Within r2SCAN+D3(BJ), I2BrF (C2/m) (remark: doubtful) is found to have a harmonic mean of the directional hole effective masses of 1.520 m_0.
Within DFT (r2SCAN), Ca2CuZn3 (#166) is found to have a resistivity ρ at 300 K of 16.3 μΩ cm.
La3CeCu2O8 (Amm2) was studied in MS-B86bl, where its net magnetization equals 0.01 μB per atom.
Within DFT (r2SCAN), NbRhPt (#63) is found to have an elastic shear modulus of 94.5 GPa, a Young's modulus E of 251 GPa, a Poisson's ratio ν of 0.33, a theoretical density of 14 g cm⁻³, a bulk modulus of elasticity of 244 GPa and a universal elastic anisotropy index of 0.82.